{"compound": "SrMnBr4", "space_group": "Cccm", "method": "r2SCAN+U+rVV10 shifted to the HSE06 gap", "zero-frequency electronic refractive index": 1.76, "optical dielectric constant": 3.11, "n(589 nm)": 1.80, "long-wavelength birefringence": 0.011, "Δn at 589 nm": 0.013, "Abbe coefficient": 32}
{"compound": "BiNiNbO5", "space_group": "P-1", "method": "r2SCAN+U shifted to the HSE06 gap", "zero-frequency electronic refractive index": 2.12, "optical dielectric constant": 4.50, "n(589 nm)": 2.18, "long-wavelength birefringence": 0.060, "Δn at 589 nm": 0.063, "Abbe coefficient": 26}
{"compound": "LiPbSeI", "space_group": "R3m", "method": "r2SCAN+rVV10 shifted to the HSE06 gap", "zero-frequency electronic refractive index": 2.69, "optical dielectric constant": 7.21, "n(589 nm)": 2.96, "long-wavelength birefringence": 0.027, "Δn at 589 nm": 0.044, "photon energy at which the direct absorption coefficient reaches 1 μm⁻¹ [eV]": 2.50}
{"compound": "KLuFeO3", "space_group": "Cmcm", "method": "r2SCAN+U shifted to the HSE06 gap", "zero-frequency electronic refractive index": 1.85, "optical dielectric constant": 3.44, "n(589 nm)": 1.91, "long-wavelength birefringence": 0.089, "Δn at 589 nm": 0.087, "photon energy at which the direct absorption coefficient reaches 1 μm⁻¹ [eV]": 3.21}